| crystal | symmetry | theory | result |
|---|---|---|---|
| InGa4As2P3 | R3m, rhombohedral | LDA | unit cell volume (hexagonal axes) 651.7 Å³; number of atoms in the cell 30 |
| HI3 | P21/m, monoclinic | HSE06+D3 | unit-cell volume 339.7 Å³; number of formula units Z 2; volume per atom 42.46 Å³ |
| CaSc2Cu9 | R-3m, rhombohedral | r2SCAN | unit cell volume (hexagonal axes, Z = 3) 527.8 Å³ |
| La2MgCrO6 | C2/m, monoclinic | r2SCAN+U | conventional cell volume 235.6 Å³; number of atoms in the cell 20; volume per atom 11.78 Å³ |
| Li2GeSe2Te | Imm2 | SevenNet-0 (machine-learned potential) | cell volume 314.7 Å³; number of formula units Z 2 |
| Sc3Ti2Ge3 | P63/mcm, hexagonal | PBEsol | volume of the unit cell 283.5 Å³; number of formula units Z 2 |
| GaSiO2(BO3) | P21/c, monoclinic | r2SCAN | cell volume V 383.0 Å³; number of atoms in the cell 32 |
| Ni2GeSi | Pmm2, orthorhombic | PBE | unit cell volume 50.28 Å³; number of formula units Z 1 |